formula	symmetry	functional	energy above hull [meV/atom]	cohesive energy [eV/atom]	states at Fermi level [per eV per atom]	unenhanced Sommerfeld coefficient [mJ/(mol K²)]	density [g/cm³]
Y2ZnGa2	P4/mbm	r2SCAN	89	3.70	0.42	5.00	5.91
BaCa2Ag	#71	r2SCAN	62	2.38	0.92	8.72	3.50